r2SCAN meta-GGA gives Li3MnPu2Se6 (C2/m) a calculated band gap with SOC of 0.00 eV. Measurements on V3Au (A15, Pm-3n) find a band gap of 0 eV (a metal, no gap). r2SCAN meta-GGA predicts that orthorhombic V3Au (Cmmm) has a calculated band gap with SOC of 0.00 eV. r2SCAN meta-GGA predicts that hexagonal Li3Ca2YbPb3 (P-6m2) has a calculated band gap with SOC of 0.00 eV. r2SCAN meta-GGA predicts that Hf2CrSi2 (P4/mbm) has a calculated band gap with SOC of 0.00 eV. r2SCAN meta-GGA gives tetragonal FeRh5Pt4 (P4/mmm) a calculated band gap with SOC of 0.00 eV. r2SCAN meta-GGA gives La2CuPuS5 (Cmc21) a calculated band gap with SOC of 0.00 eV. r2SCAN meta-GGA predicts that rhombohedral ThB2C (R-3m) has a calculated band gap with SOC of 0.00 eV. HSE06 hybrid DFT gives rhombohedral hafnium ditelluride (HfTe2) (R-3m) a calculated band gap with SOC of 0.00 eV. HSE06 hybrid DFT gives monoclinic ScSnTe3 (P21/m) a calculated band gap with SOC of 0.00 eV. HSE06 hybrid DFT predicts that a random substitutional alloy of Sn0.625Ge0.375S (Pnma) has a calculated band gap with SOC of 1.39 eV, a calculated E_g^dir of 1.78 eV and a calculated bandgap bowing coefficient b of 0.23 eV. HSE06 hybrid DFT gives monoclinic Ag4Te3Se2 (C2/m) a calculated band gap with SOC of 0.00 eV. HSE06 hybrid DFT predicts that monoclinic Mg3AgBi (P21/m) has a calculated band gap with SOC of 0.00 eV. r2SCAN+U gives monoclinic Ba4MgU3O12 (C2/m) a calculated band gap with SOC of 0.36 eV. r2SCAN meta-GGA gives orthorhombic Ca2RhPtSn4 (Amm2) a calculated band gap with SOC of 0.00 eV. r2SCANh predicts that Ag16Ga8B8SeS31 (P1) has a calculated band gap with SOC of 2.75 eV, a ρ of 4.75 g/cm^3 and an energy above the lowest-energy combination of other phases of 25 meV atom⁻¹. HSE06 hybrid DFT predicts that a random substitutional alloy of Ca2Ga1.786Al0.214O5 (Ima2) has a calculated band gap with SOC of 4.19 eV and a calculated bandgap bowing coefficient b of -0.33 eV.